DFT results

CsFeI3 (space group C2/c) / r²SCAN+U+rVV10 / energy above the hull (EAH): 0.0 meV/atom / crystallographic density Dx: 4.90 g cm⁻³ / formation energy per atom including spin-orbit coupling: -0.987 eV per atom
Ca2Pt3Ga4Si (space group P-4m2) / r2SCAN / R at λ = 450 nm: 54 % / R at λ = 550 nm: 61 % / R at λ = 633 nm: 60 % / R at λ = 650 nm: 60 %